{"compound": "zinc-blende ZnPo", "system": "temperature: 300", "method": "Boltzmann equation in r2SCAN+rVV10", "Tr(κ_L)/3 at 300 K from DFT (r2SCAN) and the Boltzmann transport equation [W/(m K)]": 10.83, "worst-direction phonon thermal conductivity k_ph at 300 K (Boltzmann transport, r2SCAN) [W/(m K)]": 10.83, "ratio of κ_L in the most conductive direction to that in the least conductive at 300 K (Boltzmann transport, r²SCAN)": 1.00, "mean relative phonon linewidth at 300 K (BTE, r2SCAN) [%]": 0.97, "relative coherence contribution to the lattice thermal conductivity at 300 K (BTE, r2SCAN) [%]": 0.89}